Calculated properties

K3Na(SeO4)2 (C2/c) by r2SCAN meta-GGA -> conventional cell volume (56 atoms) 887.6 Å³, volume per atom 15.85 Å³
CrB-type YGe (Cmcm, #63) by r2SCAN+D3(BJ)+SOC -> conventional cell volume 179.0 Å³, number of formula units Z 4
tetragonal SnGe (I-4m2, #119) by DFT-LDA -> conventional cell volume 88.22 Å³, number of formula units Z 2
monoclinic FeMoSe4 (P2/c, #13) by r2SCAN meta-GGA -> conventional cell volume (Z = 2) 221.1 Å³
cubic SnC7 (P-43m, #215) by DFT (PBEsol) -> conventional cell volume (Z = 1) 63.71 Å³
trigonal GeCd2Zn5O8 (P3m1, #156) by SevenNet-0 (machine-learned potential) -> conventional cell volume 222.8 Å³, number of atoms in the cell 16, volume per atom 13.92 Å³
cubic UGe3 (Pm-3m, #221) by HSE06 hybrid DFT -> conventional cell volume (4 atoms) 71.77 Å³
monoclinic CoPd2Mn (Cm, #8) by MACE-MPA-0 (machine-learned potential) -> conventional cell volume (8 atoms) 114.1 Å³
rock-salt TiN by DFT (PBEsol) -> conventional cell volume 74.34 Å³, number of atoms in the cell 8, volume per atom 9.293 Å³
rhombohedral Na2PbSnO3 (R3, #146) by r2SCAN meta-GGA -> conventional cell volume (hexagonal axes, Z = 3) 383.5 Å³
HfZr2PdNi3Sb4 (Pm) by PET-OMat-S (machine-learned potential) -> conventional cell volume (11 atoms) 215.0 Å³
tetragonal KAlSe2 (I-42d, #122) by DFT (PBE) -> conventional cell volume (Z = 4) 476.3 Å³
tetragonal PbCaTi2O6 (I-42m, #121) by DFT-LDA -> conventional cell volume (20 atoms) 226.7 Å³, volume per atom 11.33 Å³
tetragonal TiMnPt2 (P4/mmm, #123) by DFT (PBEsol) -> conventional cell volume (4 atoms) 56.79 Å³
α-TiO by r2SCAN+U -> conventional cell volume 222.4 Å³, number of atoms in the cell 20
monoclinic Cu5Au (Cm, #8) by r2SCAN meta-GGA -> conventional cell volume (Z = 2) 151.2 Å³
CaOsB (P4/nmm) by r2SCAN meta-GGA -> conventional cell volume 130.3 Å³, number of atoms in the cell 6
rhombohedral CdCN2 (R-3m, #166) by revTPSS -> conventional cell volume (hexagonal axes, Z = 3) 161.5 Å³
orthorhombic Sc2VPO8 (Amm2, #38) by DFT (PBEsol) -> conventional cell volume (24 atoms) 296.0 Å³
monoclinic Ca3WO6 (P2_1/c, #14) by PBE0 -> conventional cell volume 257.0 Å³, number of formula units Z 2
trigonal WMoSe3Te (P3m1, #156) by PBE+D3(BJ) -> conventional cell volume 125.0 Å³, number of atoms in the cell 6
Ba3Y3ScSe8 (R-3m) by r2SCAN+rVV10 -> conventional cell volume (hexagonal axes) 1334 Å³, number of formula units Z 3
cubic Hf2MnRu (Fm-3m, #225) by r2SCAN meta-GGA -> conventional cell volume (Z = 4) 260.5 Å³
Be2Si2N3Sb (C2) by r2SCAN meta-GGA -> conventional cell volume 220.5 Å³, number of formula units Z 2